Formula  Symmetry  System  Functional  Remark  Result
Hf3Rh4Al  P4/mmm  -  DFT (r2SCAN)  -  permittivity at 633 nm (ε1) 1.3; permittivity at 633 nm (ε2) 9.6
Na2LaYTe4  P2/m  -  r2SCAN+rVV10  -  mean electron effective mass 0.54 electron masses
Pd2PtAu2  R-3m  -  DFT (r2SCAN)  -  bulk modulus 183 GPa
calcium borohydride borate (Ca3(BH4)3(BO3))  Cmc21  -  DFT (r2SCAN)  -  electrons per atom (filled shells, H 1s) 1.0; band centre from the valence band top (filled shells, H 1s) -3.17 eV; electrons per atom (filled shells, B 2p) 2.4; band centre from the valence band top (filled shells, B 2p) -2.08 eV; electrons per atom (filled shells, O 2p) 5.1; band centre from the valence band top (filled shells, O 2p) -2.16 eV
HfRh2IrB  P4/mmm  -  DFT (r2SCAN)  -  field gradient's asymmetry (B) 0.00
Ni15PtGe4  P4/mmm  -  DFT (r2SCAN)  -  states at Fermi level with spin-orbit coupling 0.89 per eV per atom
CsCm2Ti2NbO10  Cm  -  DFT (r2SCAN)  -  energy above hull 47 meV/atom; cohesive energy 6.50 eV/atom; density 7.10 g/cm³; net moment 0.00 μB per formula unit; formation energy with spin-orbit coupling -3.210 eV/atom
LiSiON  Pca21  -  DFT (r2SCAN)  -  mean Bader charge (Li) 0.90 e; mean Bader charge (Si) 3.22 e; mean Bader charge (O) -1.69 e; mean Bader charge (N) -2.43 e
LiSmS2  R-3m  +3.38% [0001]/[11-20] shear strain  SevenNet-0 (machine-learned potential)  -  lowest optical phonon at the zone centre (negative if imaginary) 66.68 cm⁻¹
ZnSn(BO3)2  R-3  at 300 K  DFT (r2SCAN)  -  frequency below which heat is carried (50%) 91 cm-1; frequency below which heat is carried (90%) 233 cm-1
Ti3Fe5B2  P4/mbm  -  DFT (r2SCAN)  -  states at the Fermi level per eV per atom of its element (Ti 3d) 0.24; states at the Fermi level per eV per atom of its element (Fe 3d) 0.76; states at the Fermi level per eV per atom of its element (B 2p) 0.070
MgSbTe2I  P321  -  rev-vdW-DF2  -  density 5.23 g/cm³; energy above competing phases 25 meV/atom
half-Heusler yttrium platinum antimonide  -  -  DFT (r2SCAN)  -  elastic constant (C11) 178 GPa; elastic constant (C12) 72.9 GPa; elastic constant (C44) 53.2 GPa
Hf3TaSe6Te2  P2/m  -  rVV10  -  lowest optical phonon at the zone centre (negative if imaginary) 20.66 cm⁻¹
Ti2Nb2In  -  (010) slab, roughly 11 angstroms thick, using the ordered phase's crystallographic axes, outermost indium atoms replaced by gallium  DFT (r2SCAN)  doubtful: the cells may be in different spin or electronic states, so their differences needn't come from the stated change  work function 4.12 eV
TiCu2Al  Fm-3m  ε_[110] = +3%, uniaxial  PET-OMat-S (machine-learned potential)  without LO-TO splitting  highest zone-center phonon frequency 293 cm⁻¹